When Co$_{2}$Ir$_{3}$ [R$\bar{3}$m] is calculated with DFT-r2SCAN, the ⟨V$_{Bader}$⟩(Co) is 10.2 Å3 and the ⟨V$_{Bader}$⟩(Ir) is 15.0 Å3.
When Mg$_{5}$Rh$_{6}$P [C2/m] is calculated with PBEsol+DMFT, the maximum dynamically screened moment of a d shell in the paramagnetic state is 0.051 μ_B and the largest instantaneous d-electron local moment is 1.079 μ_B.